DFT results

- AlPW [I4mm]: DFT-r2SCAN DOS at the Fermi level (SOC included) 0.09 per eV per atom, cohesive energy E<sub>c</sub> including the spin-orbit interaction 5.16 eV atom⁻¹
- CuPt<sub>4</sub>Si<sub>3</sub>Y<sub>2</sub> [P-4m2]: DFT-r2SCAN DOS at the Fermi level (SOC included) 0.43 per eV per atom, cohesive energy E<sub>c</sub> including the spin-orbit interaction 5.72 eV atom⁻¹
- AmOSbZn [P4/nmm]: DFT-r2SCAN DOS at the Fermi level (SOC included) 0.85 per eV per atom
- Mn4CrTe8 [C2/m]: r²SCAN+rVV10 DOS at the Fermi level (SOC included) 0.34 per eV per atom
- CoSn [P6<sub>3</sub>/mmc]: DFT-r2SCAN DOS at the Fermi level (SOC included) 0.51 per eV per atom
- Au<sub>4</sub>TiZn<sub>5</sub> [P4/mmm]: DFT-r2SCAN DOS at the Fermi level (SOC included) 0.28 per eV per atom
- Ga<sub>3</sub>Hf<sub>3</sub>Mo<sub>2</sub> [P6<sub>3</sub>/mcm]: DFT-r2SCAN DOS at the Fermi level (SOC included) 0.36 per eV per atom
- AsAuSb [P2<sub>1</sub>3]: DFT-r2SCAN DOS at the Fermi level (SOC included) 0.47 per eV per atom
- Au<sub>2</sub>Mg<sub>3</sub>Rh [P4/mmm]: DFT-r2SCAN DOS at the Fermi level (SOC included) 0.29 per eV per atom
- Ir<sub>3</sub>Sc<sub>4</sub>Zn [I4/mmm]: DFT-r2SCAN DOS at the Fermi level (SOC included) 0.37 per eV per atom, cohesive energy E<sub>c</sub> including the spin-orbit interaction 5.53 eV atom⁻¹
- ScTaP [Pnma]: DFT-r2SCAN DOS at the Fermi level (SOC included) 0.39 per eV per atom, cohesive energy E<sub>c</sub> including the spin-orbit interaction 6.05 eV atom⁻¹
- AuGd<sub>3</sub>Mg<sub>3</sub>Tl<sub>2</sub> [P-62m]: DFT-r2SCAN DOS at the Fermi level (SOC included) 0.49 per eV per atom
- AsCeNpO [P2<sub>1</sub>]: r²SCAN+rVV10 DOS at the Fermi level (SOC included) 0.73 per eV per atom
- AlCaIr [Pnma]: DFT-r2SCAN DOS at the Fermi level (SOC included) 0.43 per eV per atom, cohesive energy E<sub>c</sub> including the spin-orbit interaction 4.72 eV atom⁻¹
- Cu<sub>9</sub>Sn<sub>2</sub>Y [P4/mbm]: DFT-r2SCAN DOS at the Fermi level (SOC included) 0.21 per eV per atom
- FeIrO<sub>4</sub> [P2/c]: r²SCAN+U DOS at the Fermi level (SOC included) 0.41 per eV per atom